First-principles data

* KTl2Cu2F7 (space group I4/mmm): r²SCAN+U volume of the unit cell (24 atoms) 367.4 Å³, volume per atom 15.31 Å³
* Hf4ZrN5 (space group R-3m): PET-OMAD-S (machine-learned potential) volume of the unit cell (hexagonal axes) 343.6 Å³, number of atoms in the cell 30
* MgCd2SnO4 (space group Amm2): r²SCAN+D3(BJ) volume of the unit cell 237.2 Å³, number of formula units Z 2
* TiV3Ru4 (space group Pmmm): r²SCAN volume of the unit cell 109.4 Å³, number of atoms in the cell 8, volume per atom 13.67 Å³
* Cd4S3Te (space group Pm): r²SCAN volume of the unit cell 221.0 Å³, number of formula units Z 1
* SrCaSn2Te3S (space group Pm): HSE06 volume of the unit cell (8 atoms) 262.0 Å³, volume per atom 32.75 Å³
* Heusler Co2VSi: r²SCAN volume of the unit cell (16 atoms) 178.2 Å³
* AgRhGeS4 (space group Imma): WC volume of the unit cell (Z = 4) 517.6 Å³
* AgCoF5 (space group C2/c): r²SCAN+U volume of the unit cell 382.2 Å³, number of atoms in the cell 28
* Zr2Fe9Si8 (space group P6/mmm): r²SCAN volume of the unit cell 244.3 Å³, number of formula units Z 1
* SrPb5Te6 (space group C2/m): PET-OMat-S (machine-learned potential) volume of the unit cell (24 atoms) 863.1 Å³
* Li2MnCoP2 (space group P-4m2): PBE+rVV10L volume of the unit cell 79.89 Å³, number of formula units Z 1, volume per atom 13.32 Å³